First-principles data

[r2SCAN+U] Rb2Ni3InF12 (rubidium nickel indium fluoride) in R-3m: Ni-3d N(E_F) per eV per Ni atom = 0.067, In-5s N(E_F) per eV per In atom = 0.00, In-5p N(E_F) per eV per In atom = 0.00, F-2p N(E_F) per eV per F atom = 0.018
[r2SCAN] Sr-Zn-Ga compound Sr2Zn3Ga2 in C2/m: Sr-4d N(E_F) per eV per Sr atom = 0.80, Zn-3d N(E_F) per eV per Zn atom = 0.010, Ga-4s N(E_F) per eV per Ga atom = 0.037, Ga-4p N(E_F) per eV per Ga atom = 0.65